Computed values

With PBE+U, we obtain for rhombohedral Gd2Y2Fe3C6 [R-3m, no. 166] (remark: another spin order may be lower) a total spin moment per formula unit of 8.10 μB.

Calculations on tetragonal CoMnFeCrN4 [I-4, no. 82] with r2SCAN meta-GGA yield a total spin moment per formula unit of 2.0 μB.

With r²SCAN+rVV10, we obtain for trigonal TaSiN2H [P3m1, no. 156] a total spin moment per formula unit of 0.00 μB.

With r²SCAN+rVV10, we obtain for monoclinic ZnC2N4H2 [P21/c, no. 14] a total spin moment per formula unit of 0.00 μB.

Calculations on monoclinic CaYO2(O2) [Cm, no. 8] with r2SCAN meta-GGA yield a total spin moment per formula unit of 0.00 μB.

With r2SCAN meta-GGA, we obtain for tetragonal Cu2MnGeTe4 [I-4, no. 82] a total spin moment per formula unit of 0.00 μB.

Calculations on orthorhombic MgSc2Se4 [Imma, no. 74] with r2SCAN meta-GGA yield a total spin moment per formula unit of 0.00 μB.

With r2SCAN meta-GGA, we obtain for CsKHfO3 [Cmcm] a total spin moment per formula unit of 0.00 μB.